DFT results

Q: What does r2SCAN give for Y7GeS5 (Cmcm)?
A: The mean energy of the filled sulfur 3p states measured from the Fermi level is -5.39 eV.

Task: estimate the r2SCAN result for double perovskite Sr2LuNbO6 (at 300 K).
Answer: cutoff frequency for 50% of the phonon heat transport 60 1/cm and cutoff frequency for 90% of the phonon heat transport 175 1/cm

Q: What does PBEsol give for the sodium aluminum sulfide NaAlS2 (I-42d)?
A: The min. optical phonon freq. at Γ (imag. as negative) is 95.26 1/cm, the mean clamped-ion dielectric constant is 4.158, the static refractive index n(0) averaged over directions is 2.039 and the birefringence (ne − no) is 0.000.

Task: estimate the r2SCAN result for intermetallic Sm3Ru (Pnma).
Answer: DOS(EF) 0.79 per eV per atom

Task: estimate the r²SCAN+U result for the bismuth iron aluminum oxide Bi2FeAlO6 (R3) (at 300 K).
Answer: cutoff frequency for 50% of the phonon heat transport 43 1/cm and cutoff frequency for 90% of the phonon heat transport 178 1/cm

Q: What does HSE06 give for the chromium tungsten nitride CrWN2 (P-3m1)?
A: The theoretical electronic band gap is 0.00 eV.

Task: estimate the r2SCAN result for BaCu(TeO3)2 (C2/c) (at 300 K).
Answer: cubic-to-harmonic force ratio in percent at classical thermal displacements 18, four-phonon share of heat-carrying phonon scattering in per cent 14 and off-diagonal contribution to lattice thermal conductivity in percent 13

Q: What does r2SCAN give for ZnBeSi2N4 (I-4) (at 600 K)?
A: The median free path ℓ of the phonons that carry heat is 65 nm, the median group velocity vg of the heat carriers is 4.8 km/s and the median phonon lifetime (heat-carrying modes) is 12 ps.